| Formula | Symmetry | Case | Theory | Result |
|---|---|---|---|---|
| Cs2KNaTe2 | Cmcm | element: Cs | PBEsol, harmonic, at constant volume | harmonic lattice specific heat at 298 K computed with the PBEsol functional 147.6 J/(mol K) |
| NaNbS2 | P63/mmc | - | DFT-PBEsol | lowest zone-centre optic mode frequency (negative when imaginary) 52.88 cm^-1; directionally averaged linear coefficient of thermal expansion (CTE) at room temperature 11.20 ppm/°C; in-plane (⊥ c) coefficient of linear thermal expansion at room temperature 8.176 ppm/°C; c-axis coefficient of thermal expansion (CTE) at room temperature 17.25 ppm/°C; Grüneisen parameter at room temperature 1.331; isobaric heat capacity Cp at room temperature 88.84 J/(mol K) |